DFT (LDA) predicts that wurtzite cadmium selenide (remark: doubtful: it includes the strain energy of another functional's geometry) has an E_form of -0.52 eV per atom. Measurements on it find a formation enthalpy of -136 kJ/mol.
DFT-r2SCAN gives thorium germanate (ThGeO₄) (I4₁/a) an E_form of -3.01 eV per atom.
r2SCAN+rVV10 gives Hg₂UO₄ (C2/m) an E_form of -2.00 eV per atom.
DFT-PBEsol predicts that HfWRuC (P6̄m2) has an E_form of -0.29 eV per atom.
PET-MAD-S 1.6 (machine-learned potential) predicts that WIr₂Al (P4/mmm) has an E_form of -0.64 eV per atom.
DFT-r2SCAN gives KLi₂In₃As₄ (I4̄m2) an E_form of -0.56 eV per atom.
DFT-r2SCAN gives Zr₂Tl (I4/mcm) an E_form of -0.08 eV per atom.
DFT-r2SCAN predicts that CdInAlO4 (R3m) (remark: doubtful: it includes the strain energy of another functional's geometry) has an E_form of -2.15 eV per atom.
DFT-r2SCAN gives ordered Rb₀.₅K₀.₅MnP (P4mm) an E_form of -0.67 eV per atom.
r2SCAN+U gives KLaBiFeO6 (C2/c) an E_form of -2.07 eV per atom.
r2SCAN+rVV10 predicts that Lu2IrH2 (I4/mmm) has an E_form of -0.87 eV per atom.
DFT-r2SCAN predicts that CsRh₂As₂ (I4/mmm) has an E_form of -0.73 eV per atom.